Simulation summary

At the r²SCAN level, CuS$_{2}$SeThTl in Cmcm, no. 63 shows a volume of the conventional unit cell of 638.6 Å³, a number of formula units Z of 4 and a volume per atom of 26.61 Å³. According to r²SCAN, Ba$_{2}$O$_{7}$Ta$_{2}$ in Cmcm, no. 63 has a volume of the conventional unit cell (44 atoms) of 650.8 Å³ and a volume per atom of 14.79 Å³. According to PBEsol, antiperovskite OSnSr$_{3}$ in Pm$\bar{3}$m, no. 221 has a volume of the conventional unit cell (5 atoms) of 132.0 Å³ and a volume per atom of 26.39 Å³. At the r²SCAN level, rock-salt LuS in Fm-3m shows a volume of the conventional unit cell (Z = 4) of 154.1 Å³ and a volume per atom of 19.26 Å³. At the PBE+D3(BJ) level, Mg$_{3}$S$_{2}$Se in I$\bar{4}$m2, no. 119 shows a volume of the conventional unit cell of 288.0 Å³ and a number of atoms in the cell of 12. At the PET-OMat-S (machine-learned potential) level, Al$_{6}$Ru$_{5}$ in Immm, no. 71 shows a volume of the conventional unit cell (Z = 2) of 320.4 Å³. According to r2SCAN+rVV10, Br$_{2}$Sn in Pnma, no. 62 has a volume of the conventional unit cell (Z = 4) of 374.8 Å³. According to PBEsol, Na2InAlSe4 in I-4 has a volume of the conventional unit cell (16 atoms) of 444.5 Å³. At the r2SCAN+U+rVV10 level, Cr3SBr4Cl3 in P3m1 shows a volume of the conventional unit cell (Z = 1) of 257.7 Å³ and a volume per atom of 23.43 Å³. At the r²SCAN level, CrO$_{6}$Y$_{2}$ in C2/c, no. 15 shows a volume of the conventional unit cell (Z = 4) of 441.4 Å³. At the r2SCAN+rVV10 level, Ag2HfSiO5 in P21/c shows a volume of the conventional unit cell of 900.7 Å³, a number of formula units Z of 8 and a volume per atom of 12.51 Å³. At the HSE06 level, AlInLi$_{2}$S$_{2}$Se$_{2}$ in P1, no. 1 shows a volume of the conventional unit cell of 183.4 Å³ and a number of formula units Z of 1. At the r²SCAN level, ReV in P2$_{1}$/m, no. 11 shows a volume of the conventional unit cell (Z = 2) of 55.66 Å³ and a volume per atom of 13.91 Å³. At the r2SCAN+rVV10 level, AgAuNi$_{8}$ in P2/m, no. 10 shows a volume of the conventional unit cell of 119.7 Å³ and a number of atoms in the cell of 10. According to r²SCAN, IrLiS$_{2}$ in R$\bar{3}$m, no. 166 has a volume of the conventional unit cell (hexagonal axes, Z = 3) of 193.3 Å³. At the r2SCAN+rVV10 level, KHf2Se4 in Cmcm shows a volume of the conventional unit cell of 802.8 Å³, a number of atoms in the cell of 28 and a volume per atom of 28.67 Å³.